Calculated properties

CdZn4S4Te (R3m)
functional: GGA-PBEsol
unit cell volume (hexagonal axes): 657.6 Å³
number of formula units Z: 3

BaFe2N4O14 (C2/c)
functional: GGA-PBEsol
volume of the conventional unit cell: 1118 Å³
number of formula units Z: 4

Zr2Os2Rh3B4 (Fmmm)
functional: r²SCAN
conventional cell volume: 572.4 Å³
number of formula units Z: 4

spinel CdCr2O4
functional: r²SCAN
conventional cell volume: 638.4 Å³
number of atoms in the cell: 56
volume per atom: 11.40 Å³

Sc3Ga5 (Cmcm)
functional: r²SCAN
volume of the conventional unit cell: 577.0 Å³
number of formula units Z: 4

Nb
functional: GGA-PBE
conventional cell volume: 36.19 Å³
number of atoms in the cell: 2

Au2NiAl (P4/mmm)
functional: r²SCAN
volume of the unit cell (Z = 1): 58.92 Å³

MgPt2 (Fd-3m)
functional: MACE-MPA-0 (machine-learned potential)
unit-cell volume: 414.5 Å³
number of atoms in the cell: 24

GdCu5In (R-3m)
functional: r²SCAN
cell volume V (hexagonal axes): 644.7 Å³
number of formula units Z: 6

MgTi2Se4 (Fd-3m)
functional: r²SCAN
volume of the unit cell (Z = 8): 1295 Å³

LaAlSe2 (Cm)
functional: SCAN+rVV10
unit cell volume: 397.3 Å³
number of formula units Z: 4

WSnS4 (P-6m2)
functional: vdW-DF-cx
volume of the unit cell: 117.8 Å³
number of formula units Z: 1

C3H9ClSi (P21/m)
functional: r2SCAN+D3(BJ)
unit cell volume (Z = 2): 303.7 Å³

Li3VO4 (I-42m)
functional: r²SCAN
cell volume (16 atoms): 167.8 Å³
volume per atom: 10.49 Å³

CsAgGeF6 (P312)
functional: HSE06
conventional cell volume (9 atoms): 184.8 Å³

WV2O6 (C2)
functional: GGA-PBEsol
remark: not the ground state
unit cell volume (Z = 2): 359.3 Å³
volume per atom: 19.96 Å³